Computed values

| compound | symmetry | case | theory | remark | result |
|---|---|---|---|---|---|
| monoclinic WO3 | P21/c | +1% biaxial strain in the (010) plane | GGA-PBEsol | doubtful | hole eff. mass (directional harmonic avg.) 1.784 m_0 |
| monoclinic MgCdZnTeSe2 | C2 | - | HSE | - | hole eff. mass (directional harmonic avg.) 0.376 m_0; Hill shear modulus 18.53 GPa; aggregate Young's modulus Y (VRH) 49.33 GPa; maximum phonon frequency at Γ (simulation cell) 297.5 cm⁻¹; mixing enthalpy with respect to Imm2 MgCdZnSe3 and Imm2 MgCdZnTe3 8.033 meV/atom; Hill-averaged Poisson ratio 0.331 |